Computed values

Q: What does r2SCAN+D3(BJ) give for NbMoSe₄ in Pm?
A: The D(E) averaged from about 0.2 eV below to about 0.2 eV above EF is 0.522 states/eV per atom, the modulus of rigidity (Hill average) is 32.42 GPa, the VRH Young's modulus is 79.89 GPa and the Poisson's ratio (Voigt–Reuss–Hill average) is 0.232.

Q: What does r²SCAN give for Ti₃NiPt₂ in Cmmm?
A: The ρλ figure of merit along the worst transport axis is 12.9 ×10⁻¹⁶ Ω m².

Task: estimate the r2SCAN+D3(BJ) result for SiCN₂ in Pmn2₁.
Answer: heat of formation -0.11 eV/atom

Q: What does r²SCAN give for potassium cuprate(III) (KCuO₂) in Cmcm?
A: The DOS effective mass md* of the conduction band is 3.7 m0, the effective density of states for electrons at T = 300 K is 1.8e+20 per cm³, the energy separation to the next conduction band is 0.00 eV, the hole effective mass is 3.1 m0, the density of states effective mass of holes is 7.2 m0 and the valence band effective density of states Nv at 300 K is 4.8e+20 per cm³.

Q: What does HSE06+SOC give for holes in CdZn3S4 in P-43m?
A: The absolute Seebeck coefficient S(T = 600 K) at doping level N = 1e+18 cm⁻³ is 691 μV K⁻¹, the absolute Seebeck coefficient S(T = 600 K) at doping level N = 1e+19 cm⁻³ is 493 μV K⁻¹, the absolute Seebeck coefficient S(T = 600 K) at doping level N = 1e+20 cm⁻³ is 299 μV K⁻¹ and the absolute Seebeck coefficient S(T = 600 K) at doping level N = 1e+21 cm⁻³ is 126 μV K⁻¹.

Q: What does PBEsol give for V₄WRu in Cmmm (ε_biax = -1% in the (001) plane)?
A: The lowest optical phonon frequency at Γ (imaginary shown as negative) is 184.5 cm⁻¹.

Q: What does r²SCAN give for K2HgCl4·H2O in Pbam?
A: The elastic modulus c44 is 8.1 GPa, the elastic modulus c55 is 7.9 GPa and the elastic modulus c66 is 10.0 GPa.

Task: estimate the r²SCAN result for the (110) face of La₄HfN₅ in I4 (outermost layer N, subsurface La).
Answer: WF 1.56 eV